Computed values

Within r²SCAN+rVV10, CdIn$_2$SnAs$_4$ (space group I$\bar{4}$2m, tetragonal) is found to have a ∂P$_a$/∂T at constant strain at 300 K of 0.86 MPa/K, a compressive thermal stress along b per unit temperature rise in a fixed cell at 300 K of 0.86 MPa/K and a thermal pressure coefficient along the c axis at 300 K of 0.85 MPa/K. TiTa$_2$C$_3$ (space group Immm, orthorhombic) was studied in r2SCAN, where its ∂P$_a$/∂T at constant strain at 300 K equals 5.6 MPa/K, its compressive thermal stress along b per unit temperature rise in a fixed cell at 300 K equals 5.2 MPa/K and its thermal pressure coefficient along the c axis at 300 K equals 5.2 MPa/K. C49 HfGe$_2$ was studied in r2SCAN, where its ∂P$_a$/∂T at constant strain at 300 K equals 4.1 MPa/K, its compressive thermal stress along b per unit temperature rise in a fixed cell at 300 K equals 3.0 MPa/K and its thermal pressure coefficient along the c axis at 300 K equals 4.2 MPa/K. chalcopyrite AgAlSe$_2$ was studied in r2SCAN, where its ∂P$_a$/∂T at constant strain at 300 K equals 1.3 MPa/K, its compressive thermal stress along b per unit temperature rise in a fixed cell at 300 K equals 1.3 MPa/K and its thermal pressure coefficient along the c axis at 300 K equals 0.88 MPa/K.